Simulation summary

We ran r2SCAN meta-GGA on PtRhMnTi in F$\bar{4}$3m and found that its states at the Fermi level is 0.71 per eV per atom.
When Ir$_{4}$TaY$_{2}$Ge$_{3}$ in P$\bar{4}$m2 is calculated with r2SCAN meta-GGA, the states at the Fermi level is 0.55 per eV per atom.
When GaPt$_{2}$Ge in P2$_{1}$/m is calculated with r2SCAN meta-GGA, the states at the Fermi level is 0.19 per eV per atom.
When Y2Zn2Ga3 in Cmcm is calculated with r2SCAN meta-GGA, the states at the Fermi level is 0.27 per eV per atom.